Task: estimate the DFT (r2SCAN) result for cubic MoTi2V (F-43m).
Answer: average Bader volume of Ti 12.0 Å3, average Bader volume of V 14.3 Å3 and average Bader volume of Mo 24.8 Å3

Task: estimate the DFT (r2SCAN) result for monoclinic CaNa5P4Ta (Cc).
Answer: average Bader volume of Na 10.6 Å3, average Bader volume of Ca 14.8 Å3, average Bader volume of Ta 16.2 Å3 and average Bader volume of P 44.5 Å3